Values from experiment

compound, source, unit cell volume [Å³]
"Si3N4 (hexagonal, P63/m, Z = 2, 298 K, hexagonal form with the shorter c axis)", measured, 146